Computed values

r²SCAN+rVV10 predicts that cubic CsF6Pb2 (Fm-3m, cubic) has a unit cell volume of 792.4 Å³ and a number of atoms in the cell of 36.
DFT-PBEsol predicts that orthorhombic Cu2SiSrTe4 (I222, orthorhombic) (remark: doubtful: it relaxed to a cell whose proportions differ from the given one's by over 8%) has a unit cell volume (Z = 2) of 440.8 Å³.
DFT-r2SCAN gives HoRuB2 (Pnma) a unit cell volume of 195.7 Å³ and a number of atoms in the cell of 16.
PBE+D3(BJ) predicts that monoclinic PtS4Zr (P2/m, monoclinic) has a unit cell volume of 118.1 Å³ and a number of formula units Z of 1.
DFT (LDA) gives cubic iron (Im-3m, cubic) a cell volume of 20.80 Å³ and a number of atoms in the cell of 2.
DFT-r2SCAN gives rhombohedral CuTi2V3 (R-3m, rhombohedral) a cell volume V (hexagonal axes) of 257.9 Å³ and a number of atoms in the cell of 18.
DFT-HSE06 gives scacchite (manganese chloride) a volume of the conventional unit cell (hexagonal axes) of 237.9 Å³ and a number of atoms in the cell of 9.
PET-OMat-S (machine-learned potential) gives orthorhombic CoCu2Ni (Cmmm, orthorhombic) a unit-cell volume (8 atoms) of 90.36 Å³.
DFT-HSE06 predicts that orthorhombic I5Li2Rb3 (Immm, orthorhombic) has a conventional cell volume of 784.5 Å³, a number of formula units Z of 2 and a volume per atom of 39.23 Å³.
TM gives TaAsO (P21/c) a volume of the conventional unit cell of 183.1 Å³ and a number of formula units Z of 4.
PET-OMat-S (machine-learned potential) predicts that trigonal CoRhRu (P3m1, trigonal) has a cell volume of 78.37 Å³, a number of atoms in the cell of 6 and a volume per atom of 13.06 Å³.
DFT-r2SCAN predicts that rhombohedral Co4S3Sn6Te3 (R-3, rhombohedral) has a unit cell volume (hexagonal axes) of 2061 Å³, a number of formula units Z of 6 and a volume per atom of 21.47 Å³.
DFT-HSE06 predicts that monoclinic AgAuS (P2_1/m, monoclinic) has a unit cell volume of 147.4 Å³ and a number of atoms in the cell of 6.
r²SCAN+rVV10 gives AcSn2Br7 (C2/c) a unit cell volume of 1363 Å³ and a number of formula units Z of 4.
DFT-r2SCAN predicts that MgAlGaO4 (Imma) has a cell volume of 277.2 Å³ and a number of atoms in the cell of 28.
DFT-r2SCAN gives rhombohedral As2ScYb (R-3m, rhombohedral) a unit-cell volume (hexagonal axes) of 267.2 Å³ and a number of formula units Z of 3.
DFT-HSE06 gives monoclinic PtW3 (P2/m, monoclinic) a unit cell volume of 62.67 Å³ and a number of formula units Z of 1.
r²SCAN+U predicts that triclinic CrO14P4V (P1, triclinic) has a unit cell volume (20 atoms) of 252.0 Å³ and a volume per atom of 12.60 Å³.
DFT-r2SCAN gives hexagonal Pb13Se3Sn2Ta2 (P-6m2, hexagonal) a conventional cell volume (20 atoms) of 564.4 Å³ and a volume per atom of 28.22 Å³.
DFT-r2SCAN predicts that orthorhombic B2CaIr2 (Fddd, orthorhombic) has a unit cell volume (40 atoms) of 586.0 Å³.
MACE-MPA-0+D3(BJ) (machine-learned potential) predicts that tetragonal InN2Sc (P4/mmm, tetragonal) has a unit-cell volume of 47.81 Å³ and a number of atoms in the cell of 4.
r²SCAN+rVV10 predicts that trigonal Pm3S4Y2 (P-3m1, trigonal) has a unit cell volume of 216.5 Å³ and a number of formula units Z of 1.
r²SCAN+U gives triclinic C2Fe2Li5O14P2 (P1, triclinic) a volume of the unit cell (Z = 1) of 263.5 Å³ and a volume per atom of 10.54 Å³.
DFT-HSE06 gives orthorhombic barium hydride (Pnma, orthorhombic) a unit cell volume of 221.4 Å³ and a number of atoms in the cell of 12.
DFT-r2SCAN predicts that rhombohedral Al2Co3Nb3 (R32, rhombohedral) has a cell volume (hexagonal axes) of 339.1 Å³, a number of formula units Z of 3 and a volume per atom of 14.13 Å³.
vdW-DF3-opt2 predicts that Cu2SbPS8 (C2) has a volume of the conventional unit cell (24 atoms) of 572.6 Å³.
DFT-PBEsol predicts that orthorhombic PZO (Amm2, orthorhombic) has a cell volume V (10 atoms) of 144.6 Å³ and a volume per atom of 14.46 Å³.
DFT-PBE predicts that SiGe2N4 (P21/m) has a unit cell volume (Z = 2) of 167.9 Å³.
PET-OMat-S (machine-learned potential) gives orthorhombic CoCuNb (Imma, orthorhombic) a unit cell volume (Z = 4) of 159.6 Å³.
DFT-r2SCAN gives tetragonal BaO6SbSrY (I-4, tetragonal) a unit cell volume of 291.3 Å³ and a number of formula units Z of 2.
r²SCAN+rVV10 predicts that trigonal LiNa3O8S2 (P-3m1, trigonal) has a volume of the unit cell (14 atoms) of 154.3 Å³.
PBE+D3(BJ) gives tetragonal stannous oxide a unit cell volume (Z = 2) of 69.95 Å³ and a volume per atom of 17.49 Å³.